Q: What does DFT-r2SCAN give for tetragonal LaMg6Ag2 (P4/mmm, #123) (remark: metallic, and in good metals electrons carry most of the heat)?
A: The bulk over shear modulus is 2.96, the longitudinal sound speed is 4.18 km/s, the transverse sound speed is 2.02 km/s, the mean sound speed is 2.27 km/s, the Debye temperature is 236 K and the minimum lattice thermal conductivity is 0.56 W/(m K).

Task: estimate the DFT-r2SCAN result for monoclinic La2IrAg (P2_1/m, #11) (remark: metallic, and in good metals electrons carry most of the heat).
Answer: bulk over shear modulus 3.50, longitudinal sound speed 2.93 km/s, transverse sound speed 1.33 km/s, mean sound speed 1.50 km/s, Debye temperature 149 K and minimum lattice thermal conductivity 0.35 W/(m K)

Q: What does DFT-r2SCAN give for rhombohedral Tm3Pt4 (R-3, #148) (remark: metallic, and in good metals electrons carry most of the heat)?
A: The bulk over shear modulus is 3.86, the longitudinal sound speed is 3.38 km/s, the transverse sound speed is 1.48 km/s, the mean sound speed is 1.67 km/s, the Debye temperature is 185 K and the minimum lattice thermal conductivity is 0.49 W/(m K).

Q: What does DFT-r2SCAN give for orthorhombic Nb2Pt3 (Immm, #71) (remark: metallic, and in good metals electrons carry most of the heat)?
A: The bulk over shear modulus is 2.31, the longitudinal sound speed is 4.99 km/s, the transverse sound speed is 2.61 km/s, the mean sound speed is 2.92 km/s, the Debye temperature is 345 K and the minimum lattice thermal conductivity is 0.89 W/(m K).

Q: What does DFT-r2SCAN give for SrSc2Ga4 (Immm) (remark: metallic, and in good metals electrons carry most of the heat)?
A: The bulk over shear modulus is 1.76, the longitudinal sound speed is 4.77 km/s, the transverse sound speed is 2.71 km/s, the mean sound speed is 3.02 km/s, the Debye temperature is 321 K and the minimum lattice thermal conductivity is 0.72 W/(m K).

Q: What does DFT-r2SCAN give for Ca2Pt3O8 (R-3m)?
A: The bulk over shear modulus is 2.85, the longitudinal sound speed is 5.05 km/s, the transverse sound speed is 2.47 km/s, the mean sound speed is 2.78 km/s, the Debye temperature is 350 K and the minimum lattice thermal conductivity is 1.0 W/(m K).

Task: estimate the r2SCAN+U result for orthorhombic dicalcium manganate (Cmce, #64).
Answer: bulk over shear modulus 1.89, longitudinal sound speed 8.04 km/s, transverse sound speed 4.48 km/s, mean sound speed 4.99 km/s, Debye temperature 658 K and minimum lattice thermal conductivity 1.9 W/(m K)

Q: What does DFT-r2SCAN give for Ca2Ni4SbAs3 (P-4m2) (remark: metallic, and in good metals electrons carry most of the heat)?
A: The bulk over shear modulus is 3.01, the longitudinal sound speed is 4.84 km/s, the transverse sound speed is 2.32 km/s, the mean sound speed is 2.61 km/s, the Debye temperature is 302 K and the minimum lattice thermal conductivity is 0.80 W/(m K).